Simulation summary

## ScPtSn (space group F-43m)
r2SCAN with the coupling to phonons results
Sommerfeld constant γ from r2SCAN: 8.91 mJ/(mol K²)

## rhombohedral AlNb₆Ta (space group R3̄m)
r2SCAN with the coupling to phonons results
Sommerfeld constant γ from r2SCAN: 39.80 mJ/(mol K²)

## orthorhombic B₂RuY (space group Pnma)
r2SCAN with the coupling to phonons results
Sommerfeld constant γ from r2SCAN: 14.24 mJ/(mol K²)